According to PET-OMat-S+D3(BJ) (machine-learned potential), orthorhombic CuIrF8 (Imm2) has a cell volume of 269.9 Å³ and a number of formula units Z of 2. At the LAK level, Pt (Fm-3m) shows a cell volume of 64.27 Å³, a number of atoms in the cell of 4 and a volume per atom of 16.07 Å³. According to PBEsol, orthorhombic Ga2TeS (Fmmm) has a cell volume of 759.5 Å³, a number of formula units Z of 8 and a volume per atom of 23.73 Å³. At the HSE06 level, orthorhombic SnGe2C2 (Imm2) shows a cell volume (Z = 4) of 319.8 Å³ and a volume per atom of 15.99 Å³.